SrAuBiSe₃ (P2₁/m) was studied in r2SCAN meta-GGA, where its shortest distance between two atoms equals 2.593 Å.